Crystal & Space group & Theory & Remark & Energy relative to the ordered P4/mmm structure [meV per atom] \\
\hline
tetragonal lead cadmium sulfide Pb$_3$CdS$_4$ & I4/mmm & vdW-DF-C09 & doubtful: it includes the strain energy of another functional's geometry & 1.884 \\